First-principles data

Q: What does DFT-LDA give for Al5AsP2Sb2 (I-4m2)?
A: The volume is 23.6 Å³ per atom.

Q: What does r2SCAN meta-GGA give for Na3PdIn3O8 (R-3m)?
A: The bulk modulus is 95 GPa.

Task: estimate the r2SCAN meta-GGA result for the (001) Ni2Si2Sr surface (Cmcm) (terminated by a half-occupied layer of Sr, with Si beneath).
Answer: tensile surface stress averaged over directions 0.0 N/m

Task: estimate the r2SCAN meta-GGA result for Ag2Al5Zn4 (Pbam).
Answer: colour CIELAB (L*) 93, colour CIELAB (a*) 2, colour CIELAB (b*) 0.00 and colour CIELAB (C*) 2

Task: estimate the LC-ωPBE result for MgO2V (C2/m).
Answer: magnetic moment 0.00 μB per atom

Q: What does r2SCAN meta-GGA give for Cu3MnS4 (Pmn21)?
A: The resistivity times mean free path along worst axis is 58.3 ×10⁻¹⁶ Ω m² and the spin polarisation of current is 93 %.

Task: estimate the r²SCAN+U shifted to the HSE06 gap result for Cr2Fe3O24P6Ti (P1).
Answer: calculated onset above band gap 0.10 eV, onset of direct absorption at 10 per μm 4.34 eV, direct absorption at 589 nm 0.0060 per μm and efficiency of an ideal solar cell 0.5 μm thick by direct absorption 18.3 %

Q: What does DFT (PBEsol) give for a neutral vacant Ga site (Va_Ga) (site 3 of 6) in Al2As3Ga6P5 (Pm) (32-atom supercell, elemental reference states)?
A: The formation energy is 3.31 eV.

Q: What does r2SCAN meta-GGA give for Y3Au2Zn2Si4 (Immm)?
A: The reflectance (450 nm) is 47 %, the reflectance (550 nm) is 48 %, the reflectance (633 nm) is 50 % and the reflectance (650 nm) is 50 %.

Q: What does HSE06 hybrid DFT give for LuO6Sc2Sn3 (C2/m)?
A: The calculated band gap is 0.00 eV.

Task: estimate the r2SCAN meta-GGA result for Pd2Si3Y2 (Cmcm).
Answer: field gradient Vzz (Pd) -3.90 ×10²¹ V/m², field gradient's asymmetry (Pd) 0.10, quadrupole coupling size (Pd) 62.2 MHz and highest NQR line (Pd) 18.6 MHz

Q: What does r²SCAN+rVV10 give for InSbSe (Cm)?
A: The bulk modulus is 34 GPa.